DFT results

Rb₂TiSb₂Se₆ in C2/m by r2SCAN+rVV10 shifted to the HSE06 gap -> refractive index at 589 nm (along a) 1.58, refractive index at 589 nm (along b) 1.59, refractive index at 589 nm (perpendicular to the ab plane) 2.86
C₆H₆BrN₅ in P2₁ by r2SCAN+rVV10 shifted to the HSE06 gap -> refractive index at 589 nm (at 41° from a) 1.67, refractive index at 589 nm (at 41° from c) 1.95, refractive index at 589 nm (along b) 2.01